formula, space group, system, functional, remark, result
rhombohedral Mg4 Se1 Te4 Zn1, No. 160, -, PBEsol, -, hole effective mass (harmonic mean over directions) 0.360 mₑ
monoclinic C30H18, No. 15, -, r2SCAN+D3(BJ), -, hole effective mass (harmonic mean over directions) 1.639 mₑ
tetragonal Na2 O4 P1 Tl1, No. 121, -, HSEsol, doubtful, hole effective mass (harmonic mean over directions) 0.798 mₑ
rhombohedral K1 Rb3 Se1 Te1, No. 160, -, LDA, doubtful, hole effective mass (harmonic mean over directions) 2.190 mₑ
trigonal Lu2 S2 Te1, No. 164, -, PBEsol, -, hole effective mass (harmonic mean over directions) 0.321 mₑ; Hill-averaged shear modulus G_H 25.55 GPa; Hill-averaged Young's modulus 68.30 GPa; second-order elastic constant C11 96.24 GPa; second-order elastic constant C12 61.26 GPa
trigonal F2 O6 P2 Si1, No. 147, "+1.5% biaxial strain in the (0001) plane, other dimensions held", r2SCAN+D3(BJ), doubtful, hole effective mass (harmonic mean over directions) 2.599 mₑ
monoclinic Mg1 Pb2 S4 Zn1, No. 6, on the lattice of Pb2MgZnSe4, r²SCAN, "doubtful: a control may not isolate what it is meant to, or may not be quite as described", hole effective mass (harmonic mean over directions) 1.335 mₑ
tetragonal Cd1 Ge1 K2 Se4, No. 121, -, PBEsol+D3, doubtful, hole effective mass (harmonic mean over directions) 0.919 mₑ
tetragonal Au1 Br2 Rb3, No. 139, -, r²SCAN, -, hole effective mass (harmonic mean over directions) 1.332 mₑ
Ca2BrF3, Pn-3m, -, r²SCAN, doubtful, hole effective mass (harmonic mean over directions) 1.134 mₑ
Zn2SSe, Cm, "+1% uniaxial strain along [100], other dimensions held", r²SCAN, -, hole effective mass (harmonic mean over directions) 0.427 mₑ; energy relative to the unstrained structure 0.722 meV per atom; σ_uniaxial (tensile > 0) 1.224 GPa
trigonal Cd1 Se2 Te1 Zn2, No. 156, -, r²SCAN, -, hole effective mass (harmonic mean over directions) 0.250 mₑ